r²SCAN predicts that Be1 Mg1 S2 (#122) (600 K) has a median mean free path Λ of thermal energy carriers of 38 nm, a median group velocity vg of the heat carriers of 3.8 km s⁻¹ and a median phonon lifetime (heat-carrying modes) of 8.9 ps.
r²SCAN predicts that Ho2HgO4 (C2/m) (at 300 K) has a median mean free path Λ of thermal energy carriers of 51 nm, a median group velocity vg of the heat carriers of 2.1 km s⁻¹ and a median phonon lifetime (heat-carrying modes) of 20 ps.
r²SCAN gives ZnPtO3 (R-3) (at 300 K) a median mean free path Λ of thermal energy carriers of 60 nm, a median group velocity vg of the heat carriers of 2.8 km s⁻¹ and a median phonon lifetime (heat-carrying modes) of 19 ps.
r2SCAN+rVV10 predicts that ordered Sr₀.₅Ca₀.₅S (#129) (600 K) has a median mean free path Λ of thermal energy carriers of 18 nm, a median group velocity vg of the heat carriers of 2.9 km s⁻¹ and a median phonon lifetime (heat-carrying modes) of 6.2 ps.